HSE06 hybrid DFT predicts that C_P in cubic Sn2Ag3Ge3P6 (space group #217) has a transition level above valence band (0/-1) of 0.02 eV and a transition level below conduction band (0/-1) of 0.48 eV.
r2SCAN+U+rVV10 shifted to the HSE06 gap gives monoclinic Fe2CdBr8 (space group #12) an onset of direct absorption at 1 per μm of 2.84 eV, a theoretical onset above band gap of 0.11 eV, an onset of direct absorption at 10 per μm of 2.93 eV, a direct absorption at 589 nm of 0.00 per μm and an efficiency of an ideal solar cell 0.5 μm thick by direct absorption of 6.5 %.
r2SCAN meta-GGA predicts that hexagonal GaAu2Mg (space group #194) has a root-mean-square Fermi velocity of 11.69 10⁵ m/s, a plasma frequency along a of 7.29 eV, a plasma frequency along b of 7.29 eV and a plasma frequency along c of 4.24 eV.
r2SCAN+rVV10 gives monoclinic C9H6Cu3O9 (space group #11) a mean Bader charge (Cu) of 1.25 e, a mean Bader charge (H) of 0.34 e, a mean Bader charge (C) of 0.56 e and a mean Bader charge (O) of -1.20 e.
PBEsol+D3(BJ) predicts that tetragonal TlNaTe2 (space group #115) has a volume of 37.2 Å³/atom.
r2SCAN+SOC gives tetragonal AlGaMgS4 (space group #82) a valence spin splitting of 3 meV and a conduction spin splitting of 0.00 meV.
r2SCAN meta-GGA gives CaTm2S4 (space group Pnma) (at 300 K) a median speed (heat carriers along the worst direction) of 1.7 km/s and a median lifetime (heat carriers along the worst direction) of 31 ps.
HSE06 hybrid DFT predicts that F_O in orthorhombic C5H5AgClN3O3 (space group #18) (site 4c at 0.13 0.4 0.53) has a transition level above valence band (+1/0) of 0.41 eV, a transition level below conduction band (+1/0) of 3.31 eV, a transition level above valence band (0/-1) of 1.03 eV and a transition level below conduction band (0/-1) of 2.69 eV.
r2SCAN+rVV10 predicts that cubic Sn6TiO8 (space group #216) has a volume of 19.7 Å³/atom.
r2SCAN meta-GGA gives tetragonal ordered Sn0.5Ge0.5O2 (space group #109) (remark: signs depend on the cell's orientation) an electrons' part of the Pockels coefficient (r33) of 0.04 pm/V, an electrons' part of the Pockels coefficient (r13) of -0.02 pm/V and an electrons' part of the Pockels coefficient (r51) of -0.01 pm/V.
r2SCAN+rVV10 gives SrZnBiSb (space group I4/mmm) a bulk modulus of 42 GPa.
r2SCAN meta-GGA predicts that monoclinic Sc6GeSe5 (space group #12) has a field gradient Vzz (Ge) of 0.25 ×10²¹ V/m², a field gradient's asymmetry (Ge) of 0.86, a quadrupole coupling size (Ge) of 1.16 MHz and a highest NQR line (Ge) of 0.182 MHz.